{"compound": "CaMnN3", "space_group": "Cmcm", "method": "r2SCAN", "bare Drude plasma energy [eV]": 2.30, "lowest unscreened intraband plasma energy over electric-field directions [eV]": 0.96, "lowest plasmon excitation energy [eV]": 5.47, "solar absorptance αs (opaque) [%]": 54, "visible transmittance T_vis at a film thickness of 10 nm [%]": 32, "bandwidth of hyperbolic dispersion [eV]": 0.00}
{"compound": "C4H4N4Cl2", "space_group": "#14", "method": "r²SCAN+rVV10 shifted to the HSE06 gap", "n∞": 1.91, "ε∞": 3.65, "refractive index n (λ = 589 nm)": 2.02, "double refraction at long wavelengths": 0.469, "birefringence at 589 nm": 0.597, "Abbe number Vd": 7.5}
{"compound": "WSi2(001) on a BaS3(001) substrate", "method": "r²SCAN+rVV10", "minimum atom–atom distance between film and substrate [Å]": 2.11, "dipole potential step across the interface [eV]": -0.35}
{"compound": "NaBa2AgO4", "space_group": "#123", "method": "r2SCAN", "rms atomic displacement of sodium per Cartesian direction at 298 K [Å]": 0.107, "rms atomic displacement of silver per Cartesian direction at 298 K [Å]": 0.072, "rms atomic displacement of barium per Cartesian direction at 298 K [Å]": 0.085, "rms atomic displacement of oxygen per Cartesian direction at 298 K [Å]": 0.097}
{"compound": "TlTiVF6", "space_group": "#15", "method": "HSE06", "m*_DOS (electrons) [mₑ]": 31, "effective density of states for electrons at T = 300 K [cm⁻³]": 4.4e+21, "effective hole mass for density of states calculations [mₑ]": 31, "300 K effective density of valence-band states NV [cm⁻³]": 4.4e+21}
{"compound": "HfTa2N", "space_group": "#129", "system": "at 4 GPa", "method": "PBEsol", "lowest zone-centre optic mode frequency (negative when imaginary) [1/cm]": 72.48}
{"compound": "Y4MgS5", "space_group": "#87", "method": "r2SCAN", "interband ε2 at 3 eV": 1.1, "interband ε2 at 5 eV": 3.3}
{"compound": "BiTiNbO6", "space_group": "#33", "method": "HSEsol", "calculated energy band gap [eV]": 3.62}